DFT results

Task: estimate the r2SCAN result for Zr4SiN2 [Cmcm].
Answer: mean net atomic charge of Zr from Bader analysis 1.46 e, mean net atomic charge of Si from Bader analysis -1.94 e and mean net atomic charge of N from Bader analysis -1.95 e

Task: estimate the r2SCAN result for Pd4Cu4Zn [I4/mmm].
Answer: mean net atomic charge of Pd from Bader analysis -0.28 e, mean net atomic charge of Cu from Bader analysis 0.17 e and mean net atomic charge of Zn from Bader analysis 0.44 e

Task: estimate the r2SCAN+rVV10 result for C6H14N8O10S [C2/c].
Answer: mean net atomic charge of C from Bader analysis 1.56 e, mean net atomic charge of H from Bader analysis 0.59 e, mean net atomic charge of O from Bader analysis -1.31 e, mean net atomic charge of N from Bader analysis -1.08 e and mean net atomic charge of S from Bader analysis 4.07 e

Q: What does r2SCAN+rVV10 give for C3H9NO3S [P212121]?
A: The mean net atomic charge of C from Bader analysis is 0.13 e, the mean net atomic charge of H from Bader analysis is 0.18 e, the mean net atomic charge of O from Bader analysis is -1.42 e, the mean net atomic charge of N from Bader analysis is -1.11 e and the mean net atomic charge of S from Bader analysis is 3.39 e.

Q: What does r2SCAN+rVV10 give for Cs8SI3Cl3 [R-3m]?
A: The mean net atomic charge of Cs from Bader analysis is 0.81 e, the mean net atomic charge of S from Bader analysis is -1.46 e, the mean net atomic charge of I from Bader analysis is -0.82 e and the mean net atomic charge of Cl from Bader analysis is -0.86 e.

Q: What does r2SCAN give for Li3Ce2PuS6 [C2/m]?
A: The mean net atomic charge of Li from Bader analysis is 0.91 e, the mean net atomic charge of Ce from Bader analysis is 1.86 e, the mean net atomic charge of Pu from Bader analysis is 1.81 e and the mean net atomic charge of S from Bader analysis is -1.38 e.

Task: estimate the r2SCAN+rVV10 result for Al(SH)S [Cmc21].
Answer: mean net atomic charge of Al from Bader analysis 2.37 e, mean net atomic charge of H from Bader analysis 0.02 e and mean net atomic charge of S from Bader analysis -1.20 e

Q: What does r2SCAN give for Ca2InRh3O8 [R3m]?
A: The mean net atomic charge of Ca from Bader analysis is 1.56 e, the mean net atomic charge of In from Bader analysis is 1.79 e, the mean net atomic charge of Rh from Bader analysis is 1.33 e and the mean net atomic charge of O from Bader analysis is -1.11 e.